Simulation summary

SrN in C2/m, calculated at 300 K by r²SCAN => median phonon group velocity (heat-carrying modes) 2.5 km s⁻¹